DFT results

Task: estimate the r2SCAN+U shifted to the HSE06 gap result for triclinic LiMn<sub>2</sub>(P<sub>2</sub>O<sub>7</sub>)<sub>2</sub> (space group P1, no. 1).
Answer: n(589 nm) at 44° from the b axis 1.62, RI at 589 nm (40° from the c axis) 2.00 and n(589 nm) at 47° from the b axis 2.30